DFT results

VO2 (space group R-3) was studied in r²SCAN, where its largest local moment equals 1.37 Bohr magnetons and its magnetisation μ0M equals 0.00 T.
Within r2SCAN+rVV10, MnNi2P2 (space group Fmmm) is found to have a largest local moment of 4.19 Bohr magnetons, a magnetisation μ0M of 0.00 T, an abs(P(EF)) of 0.0 % and an energy of the lowest non-ferromagnetic order relative to the ferromagnetic state of -7.2 meV per magnetic atom.
TiCl3 (space group C2/m) was studied in r2SCAN+rVV10, where its largest local moment equals 0.77 Bohr magnetons, its magnetisation μ0M equals 0.00 T and its energy of the lowest non-ferromagnetic order relative to the ferromagnetic state equals -15 meV per magnetic atom.
Na11Zr8Ti2S24 (space group C2/m) was studied in GGA-PBEsol (remark: the magnetic order is undecided), where its largest local moment equals 0.55 Bohr magnetons, its magnetisation μ0M equals 0.03 T and its abs(P(EF)) equals 59 %.
LaNiAcO₄ (lanthanum nickel actinium oxide) (space group #107) was studied in r2SCAN+U, where its largest local moment equals 1.60 Bohr magnetons, its magnetisation μ0M equals 0.00 T and its energy of the lowest non-ferromagnetic order relative to the ferromagnetic state equals -123 meV per magnetic atom.
MnB₃ (manganese boride) (space group #12) was studied in r²SCAN, where its largest local moment equals 0.67 Bohr magnetons, its magnetisation μ0M equals 0.00 T, its abs(P(EF)) equals 0.0 % and its energy of the lowest non-ferromagnetic order relative to the ferromagnetic state equals -10 meV per magnetic atom.
ThV₂O₆ (thorium vanadium oxide) (space group #65) was studied in r²SCAN (remark: the magnetic order is undecided), where its largest local moment equals 0.81 Bohr magnetons, its magnetisation μ0M equals 0.21 T, its abs(P(EF)) equals 100 % and its energy of the lowest non-ferromagnetic order relative to the ferromagnetic state equals 0.0 meV per magnetic atom.
PuSc₂B₂ (plutonium scandium boride) (space group #187) was studied in GGA-PBE, where its largest local moment equals 4.90 Bohr magnetons, its magnetisation μ0M equals 0.00 T, its abs(P(EF)) equals 0.0 % and its energy of the lowest non-ferromagnetic order relative to the ferromagnetic state equals -120 meV per magnetic atom.
Within GGA-PBE, Zn2Mn3O8 (space group R-3m) is found to have a largest local moment of 2.40 Bohr magnetons, a magnetisation μ0M of 0.00 T and an energy of the lowest non-ferromagnetic order relative to the ferromagnetic state of -2 meV per magnetic atom.
Ag₂ZnMnO₄ (silver zinc manganese oxide) (space group #10) was studied in r²SCAN, where its largest local moment equals 2.55 Bohr magnetons, its magnetisation μ0M equals 0.00 T and its energy of the lowest non-ferromagnetic order relative to the ferromagnetic state equals -4 meV per magnetic atom.
ordered Cs₀.₅Na₀.₅FeO₂ (space group #4) was studied in GGA-PBE, where its largest local moment equals 3.17 Bohr magnetons, its magnetisation μ0M equals 0.00 T and its energy of the lowest non-ferromagnetic order relative to the ferromagnetic state equals -666 meV per magnetic atom.
Within r2SCAN+U, La₂Ni₂O₅ (lanthanum nickel oxide) (space group #123) is found to have a largest local moment of 1.57 Bohr magnetons, a magnetisation μ0M of 0.00 T and an energy of the lowest non-ferromagnetic order relative to the ferromagnetic state of -58 meV per magnetic atom.